{"compound": "Ag2CaF8Tl", "space_group": "No. 10", "method": "r2SCAN", "Fermi-level DOS projected onto Tl 6s orbitals (per eV per Tl atom)": 0.006, "Fermi-level DOS projected onto Tl 6p orbitals (per eV per Tl atom)": 0.008, "Fermi-level DOS projected onto Ag 4d orbitals (per eV per Ag atom)": 1.25, "Fermi-level DOS projected onto Ca 3d orbitals (per eV per Ca atom)": 0.009, "Fermi-level DOS projected onto F 2p orbitals (per eV per F atom)": 0.13}
{"compound": "Cr19S30", "space_group": "No. 2", "method": "r2SCAN", "Fermi-level DOS projected onto Cr 3d orbitals (per eV per Cr atom)": 0.25, "Fermi-level DOS projected onto S 3p orbitals (per eV per S atom)": 0.29}
{"compound": "Pd4Zn", "space_group": "No. 43", "method": "r2SCAN", "Fermi-level DOS projected onto Pd 4d orbitals (per eV per Pd atom)": 1.18, "Fermi-level DOS projected onto Zn 3d orbitals (per eV per Zn atom)": 0.007}
{"compound": "Ge3La4Zn", "space_group": "No. 25", "method": "r2SCAN", "Fermi-level DOS projected onto La 5d orbitals (per eV per La atom)": 0.64, "Fermi-level DOS projected onto La 4f orbitals (per eV per La atom)": 0.064, "Fermi-level DOS projected onto Zn 3d orbitals (per eV per Zn atom)": 0.009, "Fermi-level DOS projected onto Ge 4s orbitals (per eV per Ge atom)": 0.020, "Fermi-level DOS projected onto Ge 4p orbitals (per eV per Ge atom)": 0.17}
{"compound": "Co2RuSc3", "space_group": "No. 123", "method": "r2SCAN", "Fermi-level DOS projected onto Sc 3d orbitals (per eV per Sc atom)": 0.36, "Fermi-level DOS projected onto Co 3d orbitals (per eV per Co atom)": 0.24, "Fermi-level DOS projected onto Ru 4d orbitals (per eV per Ru atom)": 0.24}
{"compound": "Ni2PdPt", "space_group": "No. 65", "method": "r2SCAN", "Fermi-level DOS projected onto Ni 3d orbitals (per eV per Ni atom)": 1.05, "Fermi-level DOS projected onto Pd 4d orbitals (per eV per Pd atom)": 0.65, "Fermi-level DOS projected onto Pt 5d orbitals (per eV per Pt atom)": 0.47}
{"compound": "Pd9SbZn2", "space_group": "No. 123", "method": "r2SCAN", "Fermi-level DOS projected onto Pd 4d orbitals (per eV per Pd atom)": 0.89, "Fermi-level DOS projected onto Zn 3d orbitals (per eV per Zn atom)": 0.014, "Fermi-level DOS projected onto Sb 5s orbitals (per eV per Sb atom)": 0.091, "Fermi-level DOS projected onto Sb 5p orbitals (per eV per Sb atom)": 0.31}
{"compound": "BMg8Ni4", "space_group": "No. 227", "method": "r2SCAN", "Fermi-level DOS projected onto Ni 3d orbitals (per eV per Ni atom)": 0.30, "Fermi-level DOS projected onto B 2p orbitals (per eV per B atom)": 0.29}
{"compound": "SrCuCrTe3", "space_group": "Cmcm", "method": "r2SCAN+rVV10", "Fermi-level DOS projected onto Sr 4d orbitals (per eV per Sr atom)": 0.041, "Fermi-level DOS projected onto Cu 3d orbitals (per eV per Cu atom)": 0.13, "Fermi-level DOS projected onto Cr 3d orbitals (per eV per Cr atom)": 0.19, "Fermi-level DOS projected onto Te 5s orbitals (per eV per Te atom)": 0.007, "Fermi-level DOS projected onto Te 5p orbitals (per eV per Te atom)": 0.20}
{"compound": "Au3Sn4Sr2Zn", "space_group": "No. 115", "method": "r2SCAN", "Fermi-level DOS projected onto Sr 4d orbitals (per eV per Sr atom)": 0.26, "Fermi-level DOS projected onto Au 5d orbitals (per eV per Au atom)": 0.094, "Fermi-level DOS projected onto Zn 3d orbitals (per eV per Zn atom)": 0.010, "Fermi-level DOS projected onto Sn 5s orbitals (per eV per Sn atom)": 0.056, "Fermi-level DOS projected onto Sn 5p orbitals (per eV per Sn atom)": 0.44}
{"compound": "Ge2PdRh2", "space_group": "No. 127", "method": "r2SCAN", "Fermi-level DOS projected onto Rh 4d orbitals (per eV per Rh atom)": 0.47, "Fermi-level DOS projected onto Pd 4d orbitals (per eV per Pd atom)": 0.28, "Fermi-level DOS projected onto Ge 4s orbitals (per eV per Ge atom)": 0.037, "Fermi-level DOS projected onto Ge 4p orbitals (per eV per Ge atom)": 0.25}
{"compound": "CoLa4Pt", "space_group": "No. 15", "method": "r2SCAN", "Fermi-level DOS projected onto La 5d orbitals (per eV per La atom)": 0.95, "Fermi-level DOS projected onto La 4f orbitals (per eV per La atom)": 0.099, "Fermi-level DOS projected onto Co 3d orbitals (per eV per Co atom)": 0.32, "Fermi-level DOS projected onto Pt 5d orbitals (per eV per Pt atom)": 0.17}
{"compound": "EuF6V", "space_group": "No. 148", "method": "r2SCAN+U", "Fermi-level DOS projected onto Eu 5d orbitals (per eV per Eu atom)": 0.017, "Fermi-level DOS projected onto Eu 4f orbitals (per eV per Eu atom)": 2.79, "Fermi-level DOS projected onto V 3d orbitals (per eV per V atom)": 1.53, "Fermi-level DOS projected onto F 2p orbitals (per eV per F atom)": 0.083}
{"compound": "PdPt2Au9", "space_group": "P4/mmm", "method": "r2SCAN", "Fermi-level DOS projected onto Pd 4d orbitals (per eV per Pd atom)": 0.23, "Fermi-level DOS projected onto Pt 5d orbitals (per eV per Pt atom)": 0.31, "Fermi-level DOS projected onto Au 5d orbitals (per eV per Au atom)": 0.15}
{"compound": "Mn12P7Tm2", "space_group": "No. 174", "method": "r2SCAN", "Fermi-level DOS projected onto Tm 5d orbitals (per eV per Tm atom)": 0.46, "Fermi-level DOS projected onto Mn 3d orbitals (per eV per Mn atom)": 0.71, "Fermi-level DOS projected onto P 3p orbitals (per eV per P atom)": 0.11}
{"compound": "AgCa2Ga3", "space_group": "No. 8", "method": "r2SCAN", "Fermi-level DOS projected onto Ca 3d orbitals (per eV per Ca atom)": 0.40, "Fermi-level DOS projected onto Ag 4d orbitals (per eV per Ag atom)": 0.064, "Fermi-level DOS projected onto Ga 4s orbitals (per eV per Ga atom)": 0.030, "Fermi-level DOS projected onto Ga 4p orbitals (per eV per Ga atom)": 0.46}
{"compound": "CePd2Zn3", "space_group": "No. 191", "method": "r2SCAN", "Fermi-level DOS projected onto Ce 5d orbitals (per eV per Ce atom)": 1.37, "Fermi-level DOS projected onto Ce 4f orbitals (per eV per Ce atom)": 0.82, "Fermi-level DOS projected onto Pd 4d orbitals (per eV per Pd atom)": 0.22, "Fermi-level DOS projected onto Zn 3d orbitals (per eV per Zn atom)": 0.013}
{"compound": "MgAuGa5", "space_group": "P4/mmm", "method": "r2SCAN", "Fermi-level DOS projected onto Au 5d orbitals (per eV per Au atom)": 0.12, "Fermi-level DOS projected onto Ga 4s orbitals (per eV per Ga atom)": 0.13, "Fermi-level DOS projected onto Ga 4p orbitals (per eV per Ga atom)": 0.29}
{"compound": "Al4MgPt3Sr2", "space_group": "No. 115", "method": "r2SCAN", "Fermi-level DOS projected onto Sr 4d orbitals (per eV per Sr atom)": 0.62, "Fermi-level DOS projected onto Pt 5d orbitals (per eV per Pt atom)": 0.28, "Fermi-level DOS projected onto Al 3p orbitals (per eV per Al atom)": 0.73}
{"compound": "Ga2NiPt9", "space_group": "No. 123", "method": "r2SCAN", "Fermi-level DOS projected onto Ni 3d orbitals (per eV per Ni atom)": 1.31, "Fermi-level DOS projected onto Pt 5d orbitals (per eV per Pt atom)": 0.87, "Fermi-level DOS projected onto Ga 4s orbitals (per eV per Ga atom)": 0.11, "Fermi-level DOS projected onto Ga 4p orbitals (per eV per Ga atom)": 0.11}
{"compound": "AlCu2La8", "space_group": "No. 12", "method": "r2SCAN", "Fermi-level DOS projected onto La 5d orbitals (per eV per La atom)": 0.75, "Fermi-level DOS projected onto La 4f orbitals (per eV per La atom)": 0.091, "Fermi-level DOS projected onto Cu 3d orbitals (per eV per Cu atom)": 0.077, "Fermi-level DOS projected onto Al 3p orbitals (per eV per Al atom)": 0.31}
{"compound": "Ca2LaSrTe4", "space_group": "No. 10", "method": "r2SCAN+rVV10", "Fermi-level DOS projected onto Sr 4d orbitals (per eV per Sr atom)": 0.29, "Fermi-level DOS projected onto Ca 3d orbitals (per eV per Ca atom)": 0.25, "Fermi-level DOS projected onto La 5d orbitals (per eV per La atom)": 1.16, "Fermi-level DOS projected onto La 4f orbitals (per eV per La atom)": 0.15, "Fermi-level DOS projected onto Te 5s orbitals (per eV per Te atom)": 0.002, "Fermi-level DOS projected onto Te 5p orbitals (per eV per Te atom)": 0.039}
{"compound": "Y5Mg2Ni2", "space_group": "Cmce", "method": "r2SCAN", "Fermi-level DOS projected onto Y 4d orbitals (per eV per Y atom)": 0.94, "Fermi-level DOS projected onto Ni 3d orbitals (per eV per Ni atom)": 0.34}
{"compound": "Hf4PtGa3", "space_group": "Pmm2", "method": "r2SCAN", "Fermi-level DOS projected onto Hf 5d orbitals (per eV per Hf atom)": 0.73, "Fermi-level DOS projected onto Pt 5d orbitals (per eV per Pt atom)": 0.21, "Fermi-level DOS projected onto Ga 4s orbitals (per eV per Ga atom)": 0.010, "Fermi-level DOS projected onto Ga 4p orbitals (per eV per Ga atom)": 0.18}
{"compound": "BaLaMg4Pt2", "space_group": "No. 38", "method": "r2SCAN", "Fermi-level DOS projected onto Ba 5d orbitals (per eV per Ba atom)": 0.85, "Fermi-level DOS projected onto La 5d orbitals (per eV per La atom)": 1.18, "Fermi-level DOS projected onto La 4f orbitals (per eV per La atom)": 0.15, "Fermi-level DOS projected onto Pt 5d orbitals (per eV per Pt atom)": 0.15}
{"compound": "Al2C3Ti5 MAX phase", "method": "r2SCAN", "Fermi-level DOS projected onto Ti 3d orbitals (per eV per Ti atom)": 0.51, "Fermi-level DOS projected onto Al 3p orbitals (per eV per Al atom)": 0.13, "Fermi-level DOS projected onto C 2p orbitals (per eV per C atom)": 0.030}
{"compound": "CaIrTi", "space_group": "No. 129", "method": "r2SCAN", "Fermi-level DOS projected onto Ca 3d orbitals (per eV per Ca atom)": 0.62, "Fermi-level DOS projected onto Ti 3d orbitals (per eV per Ti atom)": 1.81, "Fermi-level DOS projected onto Ir 5d orbitals (per eV per Ir atom)": 0.39}
{"compound": "AuCd5Li6", "space_group": "No. 71", "method": "r2SCAN", "Fermi-level DOS projected onto Au 5d orbitals (per eV per Au atom)": 0.042, "Fermi-level DOS projected onto Cd 4d orbitals (per eV per Cd atom)": 0.004}
{"compound": "BaGaIr", "space_group": "No. 129", "method": "r2SCAN+rVV10", "Fermi-level DOS projected onto Ba 5d orbitals (per eV per Ba atom)": 0.13, "Fermi-level DOS projected onto Ir 5d orbitals (per eV per Ir atom)": 0.048, "Fermi-level DOS projected onto Ga 4s orbitals (per eV per Ga atom)": 0.002, "Fermi-level DOS projected onto Ga 4p orbitals (per eV per Ga atom)": 0.054}
{"compound": "AgGa7", "space_group": "No. 225", "method": "r2SCAN", "Fermi-level DOS projected onto Ag 4d orbitals (per eV per Ag atom)": 0.057, "Fermi-level DOS projected onto Ga 4s orbitals (per eV per Ga atom)": 0.099, "Fermi-level DOS projected onto Ga 4p orbitals (per eV per Ga atom)": 0.20}
{"compound": "C3Cr4Ta2Zn3", "space_group": "No. 15", "method": "r2SCAN", "Fermi-level DOS projected onto Ta 5d orbitals (per eV per Ta atom)": 0.36, "Fermi-level DOS projected onto Cr 3d orbitals (per eV per Cr atom)": 0.43, "Fermi-level DOS projected onto Zn 3d orbitals (per eV per Zn atom)": 0.010, "Fermi-level DOS projected onto C 2p orbitals (per eV per C atom)": 0.044}
{"compound": "La3NRu", "space_group": "No. 62", "method": "r2SCAN", "Fermi-level DOS projected onto La 5d orbitals (per eV per La atom)": 0.56, "Fermi-level DOS projected onto La 4f orbitals (per eV per La atom)": 0.049, "Fermi-level DOS projected onto Ru 4d orbitals (per eV per Ru atom)": 0.32, "Fermi-level DOS projected onto N 2p orbitals (per eV per N atom)": 0.063}